crystal & symmetry & functional & result \\
\hline
tetragonal K₂NpBr₂Cl₄ & I4/mmm, #139 & r²SCAN+U & average Bader charge of K 0.91 e; average Bader charge of Np 2.26 e; average Bader charge of Br -0.66 e; average Bader charge of Cl -0.69 e \\
Sr6Au5Bi & Cmmm & DFT-r2SCAN & average Bader charge of Sr 1.37 e; average Bader charge of Au -1.33 e; average Bader charge of Bi -1.55 e \\
cubic Mn₂FeGe & F4̄3m, #216 & DFT-r2SCAN & average Bader charge of Mn 0.32 e; average Bader charge of Fe -0.04 e; average Bader charge of Ge -0.61 e \\
triclinic K₄SmNp₃O₁₂ & P1̄, #2 & r²SCAN+U & average Bader charge of K 0.86 e; average Bader charge of Sm 2.23 e; average Bader charge of Np 2.79 e; average Bader charge of O -1.17 e \\
orthorhombic BaCaAuN & Cmcm, #63 & DFT-r2SCAN & average Bader charge of Ba 1.31 e; average Bader charge of Ca 1.41 e; average Bader charge of Au -0.79 e; average Bader charge of N -1.92 e \\
BaPd3Sn2 & P6/mmm & DFT-r2SCAN & average Bader charge of Ba 1.31 e; average Bader charge of Pd -0.64 e; average Bader charge of Sn 0.30 e \\
Ti2Fe2Ir2GaAl & P-4m2 & DFT-r2SCAN & average Bader charge of Ti 1.50 e; average Bader charge of Fe -0.41 e; average Bader charge of Ir -2.31 e; average Bader charge of Ga 0.40 e; average Bader charge of Al 2.07 e \\
monoclinic Tl₂AgBiF₆ & C2/m, #12 & DFT-r2SCAN & average Bader charge of Tl 0.88 e; average Bader charge of Ag 0.80 e; average Bader charge of Bi 2.20 e; average Bader charge of F -0.79 e \\
trigonal BiAlS₂ & P3m1, #156 & r²SCAN+rVV10 & average Bader charge of Bi 0.51 e; average Bader charge of Al 2.37 e; average Bader charge of S -1.44 e \\
orthorhombic BaBi₂CuS₄ & Cmcm, #63 & r²SCAN+rVV10 & average Bader charge of Ba 1.49 e; average Bader charge of Bi 1.16 e; average Bader charge of Cu 0.46 e; average Bader charge of S -1.07 e \\
monoclinic Li₂W(PO₄)₂ & P2₁/c, #14 & r²SCAN+U & average Bader charge of Li 0.91 e; average Bader charge of W 2.62 e; average Bader charge of P 3.89 e; average Bader charge of O -1.53 e \\
monoclinic C₁₁H₁₆NO₅P & P2₁, #4 & r²SCAN+rVV10 & average Bader charge of C 0.11 e; average Bader charge of H 0.21 e; average Bader charge of P 3.63 e; average Bader charge of O -1.40 e; average Bader charge of N -1.16 e \\
tetragonal Ca₂Cu₄GaGe₃ & P4̄m2, #115 & DFT-r2SCAN & average Bader charge of Ca 1.40 e; average Bader charge of Cu -0.32 e; average Bader charge of Ga 0.02 e; average Bader charge of Ge -0.52 e \\
tetragonal Ca₂Pd₃PtSb₄ & P4̄m2, #115 & DFT-r2SCAN & average Bader charge of Ca 1.47 e; average Bader charge of Pd -0.71 e; average Bader charge of Pt -1.02 e; average Bader charge of Sb 0.05 e \\
monoclinic Ba₆PdSe₅ & C2/m, #12 & r²SCAN+rVV10 & average Bader charge of Ba 1.41 e; average Bader charge of Pd -1.28 e; average Bader charge of Se -1.43 e \\
monoclinic Zn₂Fe(PO₄)₂·4H₂O & P2₁/c, #14 & r²SCAN+U & average Bader charge of Zn 1.41 e; average Bader charge of Fe 1.57 e; average Bader charge of H 0.63 e; average Bader charge of P 3.88 e; average Bader charge of O -1.44 e \\
orthorhombic BaPt₂Ge & Pmmn, #59 & DFT-r2SCAN & average Bader charge of Ba 1.34 e; average Bader charge of Pt -0.83 e; average Bader charge of Ge 0.33 e \\
tetragonal Zr₂TaMn & P4mm, #99 & DFT-r2SCAN & average Bader charge of Zr 0.56 e; average Bader charge of Ta -0.09 e; average Bader charge of Mn -1.02 e \\
Hg2Co2O2(SO4)2·H2O & Pbcm & r²SCAN+U & average Bader charge of Hg 1.09 e; average Bader charge of Co 1.49 e; average Bader charge of H 0.66 e; average Bader charge of S 4.10 e; average Bader charge of O -1.33 e \\
orthorhombic SrYNi₂Ge₄ & Amm2, #38 & DFT-r2SCAN & average Bader charge of Sr 1.34 e; average Bader charge of Y 1.72 e; average Bader charge of Ni -0.51 e; average Bader charge of Ge -0.51 e \\
La2Ir3CuGe4 & P-4m2 & DFT-r2SCAN & average Bader charge of La 1.62 e; average Bader charge of Ir -1.23 e; average Bader charge of Cu -0.03 e; average Bader charge of Ge 0.12 e \\
Tl2Cu3RhF12 & C2/m & r²SCAN+U & average Bader charge of Tl 0.92 e; average Bader charge of Cu 1.46 e; average Bader charge of Rh 2.01 e; average Bader charge of F -0.68 e \\
monoclinic Rb₂PaSnSe₄ & P2/m, #10 & r²SCAN+rVV10 & average Bader charge of Rb 0.79 e; average Bader charge of Pa 2.08 e; average Bader charge of Sn 0.97 e; average Bader charge of Se -1.15 e \\
tetragonal Sc₅CN₄ & I4/m, #87 & DFT-r2SCAN & average Bader charge of Sc 1.84 e; average Bader charge of C -1.85 e; average Bader charge of N -1.84 e \\
Ba2LaFeO6 & Fm-3m & r²SCAN+U & average Bader charge of Ba 1.58 e; average Bader charge of La 2.05 e; average Bader charge of Fe 2.02 e; average Bader charge of O -1.21 e \\
tetragonal LaRh₂Zn₂B & P4/mmm, #123 & DFT-r2SCAN & average Bader charge of La 1.53 e; average Bader charge of Rh -0.58 e; average Bader charge of Zn -0.09 e; average Bader charge of B -0.20 e \\
trigonal CoPtSbO₆ & P3̄1c, #163 & r²SCAN+U & average Bader charge of Co 1.56 e; average Bader charge of Pt 1.75 e; average Bader charge of Sb 3.01 e; average Bader charge of O -1.05 e \\
orthorhombic ZrMnGa & Amm2, #38 & DFT-r2SCAN & average Bader charge of Zr 1.14 e; average Bader charge of Mn -0.33 e; average Bader charge of Ga -0.81 e \\
NaAg2PuCl6 & R-3 & r²SCAN+U & average Bader charge of Na 0.89 e; average Bader charge of Ag 0.62 e; average Bader charge of Pu 2.07 e; average Bader charge of Cl -0.70 e \\
orthorhombic LaZnGa₂ & Pnma, #62 & DFT-r2SCAN & average Bader charge of La 1.45 e; average Bader charge of Zn -0.23 e; average Bader charge of Ga -0.61 e \\
CaC₂-III & C2/m, #12 & DFT-r2SCAN & average Bader charge of Ca 1.57 e; average Bader charge of C -0.79 e \\
monoclinic K₂HgTeSe & P2₁/m, #11 & r²SCAN+rVV10 & average Bader charge of K 0.80 e; average Bader charge of Hg 0.14 e; average Bader charge of Te -0.71 e; average Bader charge of Se -1.04 e \\